{"formula": "Fe4NiPt5", "sg": "P4/mmm, no. 123", "xc": "DFT-r2SCAN", "volume dependence of the magnetic moment, ∂ln m/∂ln V": 0.46, "bulk modulus (K) [GPa]": 220}
{"formula": "BaIrZnIn2", "sg": "P4/mmm, no. 123", "xc": "DFT-r2SCAN", "volume dependence of the magnetic moment, ∂ln m/∂ln V": 4.07, "bulk modulus (K) [GPa]": 71.1}
{"formula": "Hf5Mn4Co", "sg": "P4/mmm, no. 123", "xc": "DFT-r2SCAN", "volume dependence of the magnetic moment, ∂ln m/∂ln V": 1.22, "bulk modulus (K) [GPa]": 120}
{"formula": "Ba2BiNiO6", "sg": "Fm-3m, no. 225", "xc": "r2SCAN+U", "volume dependence of the magnetic moment, ∂ln m/∂ln V": 2.04}
{"formula": "MnCuAu6", "sg": "C2/m", "xc": "DFT-r2SCAN", "volume dependence of the magnetic moment, ∂ln m/∂ln V": 0.22, "bulk modulus (K) [GPa]": 146}
{"formula": "CrFe2GaN", "sg": "C2/m, no. 12", "xc": "DFT-r2SCAN", "volume dependence of the magnetic moment, ∂ln m/∂ln V": 1.27, "bulk modulus (K) [GPa]": 138}
{"formula": "Ti6Sn5", "sg": "Immm", "xc": "DFT-r2SCAN", "volume dependence of the magnetic moment, ∂ln m/∂ln V": 4.03, "bulk modulus (K) [GPa]": 107}
{"formula": "Mn3Cr3S8", "sg": "R-3m, no. 166", "xc": "DFT-r2SCAN", "volume dependence of the magnetic moment, ∂ln m/∂ln V": 0.38, "bulk modulus (K) [GPa]": 84.6}